Computed values

* monoclinic TiVS4 [C2/m, no. 12]: r2SCAN+rVV10 magnetisation 0.11 T, spin polarisation at Fermi level 83 %
* cubic Zr12Co6Sn [Im-3, no. 204]: DFT-r2SCAN magnetisation 0.021 T, spin polarisation at Fermi level 4 %